{"compound": "rubidium metaborate", "space_group": "R-3c", "method": "r2SCAN shifted to the HSE06 gap", "photon energy at which the direct absorption coefficient reaches 1 μm⁻¹ [eV]": 6.44, "computed absorption onset energy minus bandgap [eV]": 0.71, "photon energy at which the direct absorption coefficient reaches 10 μm⁻¹ [eV]": 8.36, "optical absorption coefficient for vertical transitions at a wavelength of 589 nm [per μm]": 0.00, "ideal solar cell efficiency for a 0.5 μm thick absorber with direct absorption only [%]": 0.0}
{"compound": "SrRhF5", "space_group": "P21/c", "method": "r2SCAN shifted to the HSE06 gap", "photon energy at which the direct absorption coefficient reaches 1 μm⁻¹ [eV]": 3.87, "computed absorption onset energy minus bandgap [eV]": 0.06, "photon energy at which the direct absorption coefficient reaches 10 μm⁻¹ [eV]": 4.08, "optical absorption coefficient for vertical transitions at a wavelength of 589 nm [per μm]": 0.00, "ideal solar cell efficiency for a 0.5 μm thick absorber with direct absorption only [%]": 0.1}
{"compound": "C17H16O3", "space_group": "P21", "method": "r2SCAN+rVV10 shifted to the HSE06 gap", "photon energy at which the direct absorption coefficient reaches 1 μm⁻¹ [eV]": 3.15, "computed absorption onset energy minus bandgap [eV]": 0.06, "photon energy at which the direct absorption coefficient reaches 10 μm⁻¹ [eV]": 3.16, "optical absorption coefficient for vertical transitions at a wavelength of 589 nm [per μm]": 0.00, "ideal solar cell efficiency for a 0.5 μm thick absorber with direct absorption only [%]": 3.1}
{"compound": "Cs3Pb2MgF9", "space_group": "P-3m1", "method": "r2SCAN shifted to the HSE06 gap", "photon energy at which the direct absorption coefficient reaches 1 μm⁻¹ [eV]": 5.79, "computed absorption onset energy minus bandgap [eV]": 0.34, "photon energy at which the direct absorption coefficient reaches 10 μm⁻¹ [eV]": 5.88, "optical absorption coefficient for vertical transitions at a wavelength of 589 nm [per μm]": 0.00, "ideal solar cell efficiency for a 0.5 μm thick absorber with direct absorption only [%]": 0.0}
{"compound": "ZrSe2Cl12", "space_group": "Fdd2", "method": "r2SCAN+rVV10 shifted to the HSE06 gap", "photon energy at which the direct absorption coefficient reaches 1 μm⁻¹ [eV]": 4.12, "computed absorption onset energy minus bandgap [eV]": 0.04, "photon energy at which the direct absorption coefficient reaches 10 μm⁻¹ [eV]": 4.18, "optical absorption coefficient for vertical transitions at a wavelength of 589 nm [per μm]": 0.00, "ideal solar cell efficiency for a 0.5 μm thick absorber with direct absorption only [%]": 0.0}
{"compound": "SrMn2O4", "space_group": "Pmmn", "method": "r2SCAN+U shifted to the HSE06 gap", "photon energy at which the direct absorption coefficient reaches 1 μm⁻¹ [eV]": 3.60, "computed absorption onset energy minus bandgap [eV]": 0.03, "photon energy at which the direct absorption coefficient reaches 10 μm⁻¹ [eV]": 5.11, "optical absorption coefficient for vertical transitions at a wavelength of 589 nm [per μm]": 0.00, "ideal solar cell efficiency for a 0.5 μm thick absorber with direct absorption only [%]": 0.8}
{"compound": "NaIn2UI6", "space_group": "R3", "method": "r2SCAN+U shifted to the HSE06 gap", "photon energy at which the direct absorption coefficient reaches 1 μm⁻¹ [eV]": 2.96, "computed absorption onset energy minus bandgap [eV]": 0.11, "photon energy at which the direct absorption coefficient reaches 10 μm⁻¹ [eV]": 3.24, "optical absorption coefficient for vertical transitions at a wavelength of 589 nm [per μm]": 0.00, "ideal solar cell efficiency for a 0.5 μm thick absorber with direct absorption only [%]": 4.3}
{"compound": "SrBiTaO6", "space_group": "P-31c", "method": "r2SCAN shifted to the HSE06 gap", "photon energy at which the direct absorption coefficient reaches 1 μm⁻¹ [eV]": 3.30, "computed absorption onset energy minus bandgap [eV]": 0.20, "photon energy at which the direct absorption coefficient reaches 10 μm⁻¹ [eV]": 3.84, "optical absorption coefficient for vertical transitions at a wavelength of 589 nm [per μm]": 0.00, "ideal solar cell efficiency for a 0.5 μm thick absorber with direct absorption only [%]": 2.2}
{"compound": "C13H16O3", "space_group": "P21", "method": "r2SCAN+rVV10 shifted to the HSE06 gap", "photon energy at which the direct absorption coefficient reaches 1 μm⁻¹ [eV]": 5.50, "computed absorption onset energy minus bandgap [eV]": 0.00, "photon energy at which the direct absorption coefficient reaches 10 μm⁻¹ [eV]": 5.66, "optical absorption coefficient for vertical transitions at a wavelength of 589 nm [per μm]": 0.00, "ideal solar cell efficiency for a 0.5 μm thick absorber with direct absorption only [%]": 0.0}
{"compound": "Li3CmI6", "space_group": "C2", "method": "r2SCAN+rVV10 shifted to the HSE06 gap", "photon energy at which the direct absorption coefficient reaches 1 μm⁻¹ [eV]": 4.18, "computed absorption onset energy minus bandgap [eV]": 0.30, "photon energy at which the direct absorption coefficient reaches 10 μm⁻¹ [eV]": 4.94, "optical absorption coefficient for vertical transitions at a wavelength of 589 nm [per μm]": 0.00, "ideal solar cell efficiency for a 0.5 μm thick absorber with direct absorption only [%]": 0.0}
{"compound": "CrTiO4(SO4)", "space_group": "P1", "method": "r2SCAN shifted to the HSE06 gap", "photon energy at which the direct absorption coefficient reaches 1 μm⁻¹ [eV]": 3.14, "computed absorption onset energy minus bandgap [eV]": 0.07, "photon energy at which the direct absorption coefficient reaches 10 μm⁻¹ [eV]": 3.57, "optical absorption coefficient for vertical transitions at a wavelength of 589 nm [per μm]": 0.00, "ideal solar cell efficiency for a 0.5 μm thick absorber with direct absorption only [%]": 3.2}
{"compound": "LiNbO3-type zinc metastannate", "space_group": "R3c", "method": "r2SCAN shifted to the HSE06 gap", "photon energy at which the direct absorption coefficient reaches 1 μm⁻¹ [eV]": 3.72, "computed absorption onset energy minus bandgap [eV]": 0.58, "photon energy at which the direct absorption coefficient reaches 10 μm⁻¹ [eV]": 4.40, "optical absorption coefficient for vertical transitions at a wavelength of 589 nm [per μm]": 0.00, "ideal solar cell efficiency for a 0.5 μm thick absorber with direct absorption only [%]": 0.8}
{"compound": "VSb(PO4)2", "space_group": "P21/m", "method": "r2SCAN+U shifted to the HSE06 gap", "photon energy at which the direct absorption coefficient reaches 1 μm⁻¹ [eV]": 3.41, "computed absorption onset energy minus bandgap [eV]": 0.23, "photon energy at which the direct absorption coefficient reaches 10 μm⁻¹ [eV]": 5.35, "optical absorption coefficient for vertical transitions at a wavelength of 589 nm [per μm]": 0.00, "ideal solar cell efficiency for a 0.5 μm thick absorber with direct absorption only [%]": 1.0}
{"compound": "C12H15BN2", "space_group": "P21/m", "method": "r2SCAN+rVV10 shifted to the HSE06 gap", "photon energy at which the direct absorption coefficient reaches 1 μm⁻¹ [eV]": 4.19, "computed absorption onset energy minus bandgap [eV]": 0.21, "photon energy at which the direct absorption coefficient reaches 10 μm⁻¹ [eV]": 4.35, "optical absorption coefficient for vertical transitions at a wavelength of 589 nm [per μm]": 0.00, "ideal solar cell efficiency for a 0.5 μm thick absorber with direct absorption only [%]": 0.0}
{"compound": "Rb2MnSnS4", "space_group": "I-4", "method": "r2SCAN+rVV10 shifted to the HSE06 gap", "photon energy at which the direct absorption coefficient reaches 1 μm⁻¹ [eV]": 2.83, "computed absorption onset energy minus bandgap [eV]": 0.00, "photon energy at which the direct absorption coefficient reaches 10 μm⁻¹ [eV]": 3.00, "optical absorption coefficient for vertical transitions at a wavelength of 589 nm [per μm]": 0.00, "ideal solar cell efficiency for a 0.5 μm thick absorber with direct absorption only [%]": 6.6}
{"compound": "Hg3SnO2F6", "space_group": "P-3m1", "method": "r2SCAN+rVV10 shifted to the HSE06 gap", "photon energy at which the direct absorption coefficient reaches 1 μm⁻¹ [eV]": 3.61, "computed absorption onset energy minus bandgap [eV]": 0.22, "photon energy at which the direct absorption coefficient reaches 10 μm⁻¹ [eV]": 5.66, "optical absorption coefficient for vertical transitions at a wavelength of 589 nm [per μm]": 0.00, "ideal solar cell efficiency for a 0.5 μm thick absorber with direct absorption only [%]": 0.8}